First-principles data

D03 Fe3Ga (Fm-3m) by r²SCAN => magnetic moment per formula unit 7.67 μB
Ni₂P₂S₃Se₃ (R3) by SCAN => magnetic moment per formula unit 0.03 μB
TlAu₃Te₂ (P3̄m1) by r²SCAN+rVV10 => magnetic moment per formula unit 0.00 μB
ZrTaCoSi₂ (F222) by LDA (remark: another spin order may be lower) => magnetic moment per formula unit 1.33 μB
Lu3Ru9Be2B4 (P6/mmm) by r²SCAN => magnetic moment per formula unit 1.42 μB
UCoGa₅ (P4/mmm) by LDA => magnetic moment per formula unit 0.00 μB
RbEuO₂ (R3̄m) by r²SCAN => magnetic moment per formula unit 6.0 μB
Hf₂NbFe (P4/nmm) by r²SCAN (remark: the magnetic order is undecided) => magnetic moment per formula unit 0.8 μB